DFT results

[DFT-r2SCAN] Ca₂MoN₃ in P1̄, no. 2: isochoric heat capacity (50 K) = 18.6 J/(mol K), isochoric heat capacity (100 K) = 54.6 J/(mol K), isochoric heat capacity (200 K) = 97.8 J/(mol K), isochoric heat capacity (298 K) = 117.6 J/(mol K), isochoric heat capacity (600 K) = 139.2 J/(mol K), isochoric heat capacity (1000 K) = 145.8 J/(mol K)
[DFT-r2SCAN] cadmium metaarsenate (CdAs2O6) in P3̄1m, no. 162: isochoric heat capacity (50 K) = 21.6 J/(mol K), isochoric heat capacity (100 K) = 54.9 J/(mol K), isochoric heat capacity (200 K) = 115.2 J/(mol K), isochoric heat capacity (298 K) = 155.7 J/(mol K), isochoric heat capacity (600 K) = 201.6 J/(mol K), isochoric heat capacity (1000 K) = 216.0 J/(mol K)